{"compound": "Mg2TeS", "space_group": "P3m1", "method": "r²SCAN+rVV10 and r²SCAN", "peak center of the strongest Raman line [1/cm]": 244, "area percentage of the strongest Raman peak": 64, "Raman efficiency of the strongest peak [×10⁻⁹ per cm per sr]": 200, "sum of the scattering efficiencies of all Raman lines [×10⁻⁹ per cm per sr]": 310, "orientationally averaged clamped-ion permittivity": 4.50}
{"compound": "Ca2Bi2O5", "space_group": "P21/c", "method": "DFT (r2SCAN)", "average partial charge on calcium by Bader partitioning [e]": 1.60, "average partial charge on bismuth by Bader partitioning [e]": 1.74, "average partial charge on oxygen by Bader partitioning [e]": -1.34}
{"compound": "amorphous Ge36Sb19Te45", "method": "hybrid DFT (HSE06)", "remark": "a learned potential made the glass", "computed energy gap excluding band tails [eV]": 1.208}
{"compound": "Y6As2P3Te", "space_group": "C2/m", "method": "DFT (r2SCAN)", "mean energy of the filled phosphorus 3p states measured from the Fermi level [eV]": -2.99, "Te 5s electron count per atom (filled states)": 1.6, "mean energy of the filled tellurium 5s states measured from the Fermi level [eV]": -12.43, "Te 5p electron count per atom (filled states)": 4.5, "mean energy of the filled tellurium 5p states measured from the Fermi level [eV]": -4.02}